Simulation summary

When Zn₃Pd₄Mg₂ (C2/m, no. 12) is calculated with r²SCAN, the unit cell volume (Z = 2) is 265.0 Å³.
When AlScSi₂O₇ (C2, no. 5) is calculated with GGA-PBEsol, the cell volume V (Z = 2) is 230.1 Å³.
We ran PET-OMat-S (machine-learned potential) on Al₂CuPt₂Ru₃ (P4/mmm, no. 123) and found that its unit cell volume (Z = 1) is 112.6 Å³ and its volume per atom is 14.07 Å³.
We ran EAM (force field) on AlAgCu₂Ni (Pm, no. 6) and found that its unit cell volume (Z = 2) is 139.9 Å³ and its volume per atom is 13.99 Å³.
We ran PET-OMat-S (machine-learned potential) on Y₂GeS (R3̄m, no. 166) and found that its unit cell volume (hexagonal axes, Z = 3) is 282.4 Å³.
When Na2S (P63/mmc) is calculated with r²SCAN, the unit cell volume is 120.3 Å³ and the number of atoms in the cell is 6.
When Bi₂Pd₂Ba (P4/nmm, no. 129) is calculated with r²SCAN+rVV10, the volume of the conventional unit cell is 260.5 Å³, the number of atoms in the cell is 10 and the volume per atom is 26.05 Å³.
We ran HSE06 on CuBr2 (Pa-3) (remark: doubtful) and found that its unit cell volume is 263.9 Å³ and its number of formula units Z is 4.
When Nb₂TiHfSi₄ (Pmmm, no. 47) is calculated with r²SCAN, the cell volume is 126.9 Å³ and the number of formula units Z is 1.
We ran MACE-MPA-0 (machine-learned potential) on ZnHgCd₃STe₄ (Cm, no. 8) and found that its cell volume V is 661.7 Å³ and its number of formula units Z is 2.
We ran GGA-PBEsol on Na2TlBiBr6 (R3) and found that its unit cell volume (hexagonal axes) is 1003 Å³ and its number of atoms in the cell is 30.
When AgSrSi₃ (I4mm, no. 107) is calculated with PET-OMAD-S (machine-learned potential), the unit cell volume is 193.2 Å³ and the number of atoms in the cell is 10.
We ran SevenNet-l3i5 (machine-learned potential) on ZnMg₅Si₂O₁₀ (C2/m, no. 12) and found that its cell volume is 388.6 Å³ and its number of atoms in the cell is 36.
When LiBF4 (Cmcm) is calculated with PET-MAD-S 1.6 (machine-learned potential), the volume of the conventional unit cell is 245.0 Å³, the number of atoms in the cell is 24 and the volume per atom is 10.21 Å³.
We ran r²SCAN on Ir₂₀Y₂₃ (P1̄, no. 2) and found that its cell volume V is 910.7 Å³, its number of formula units Z is 1 and its volume per atom is 21.18 Å³.
We ran SCAN on AlGaN2 (P3m1) and found that its cell volume is 43.51 Å³ and its number of formula units Z is 1.